Calculated properties

* CsHB₂P₂O₉ (No. 14): r2SCAN principal EFG component Vzz at the Cs site -4.90 ×10²¹ V/m², electric field gradient asymmetry η at the cesium nucleus 0.55, Cs quadrupolar coupling magnitude 0.406 MHz, highest NQR transition frequency for Cs 0.084 MHz, principal EFG component Vzz at the H site 1.71 ×10²¹ V/m², electric field gradient asymmetry η at the hydrogen nucleus 0.19
* Na2Sn2O3 (I213): r2SCAN incompressibility 33 GPa
* cubic CuCr₂O₄, neutral interstitial H, supercell of 28 atoms: r2SCAN+rVV10 density of states within about 0.4 eV of the Fermi energy 0.391 states/eV per atom, spin polarization P close to the Fermi level 99.39 %, total magnetic moment per cell 21 μ_B, largest on-site spin moment 2.483 μ_B
* Ca₂MgIn₃Zn₆ (No. 107): PET-OMAD-S (machine-learned potential) ΔHf -0.1 eV atom⁻¹
* Eu₂SiO₄ (No. 62): r2SCAN O 2p orbital occupancy per atom 5.0, O 2p-band center vs. VBM (occupied states) -6.57 eV
* Ti₂VZn (No. 131): r2SCAN site magnetic moment (max.) 1.77 μ_B, magnetisation μ0M 0.00 T, unsigned degree of spin polarisation at EF 0.00 %, E(lowest non-FM order) − E(FM) -160 meV per magnetic atom
* V₂MoO₈ (No. 35), under biaxial strain of +1% in the (001) plane: PBEsol elastic strain energy 2.705 meV atom⁻¹, average of the two in-plane principal stresses (tension taken as positive) 3.402 GPa
* alpha-CaH₂, Na-on-Ca substitution, Δμ at the growth limit of lowest defect ΔHf: r2SCAN with HSE06 band edges formation energy with the Fermi level at midgap 1.62 eV